Computed values

1. film of PdCoO₂ (0001) on CaCO₃ (10-14): r2SCAN+rVV10 shortest nearest-neighbour distance across the interface 2.11 angstrom, potential step due to the interface dipole 1.62 eV
2. CrHLaO₅ (space group P2₁/c, monoclinic): hybrid DFT (HSE06) theoretical Eg (direct) 4.16 eV, theoretical band gap including spin-orbit coupling 3.93 eV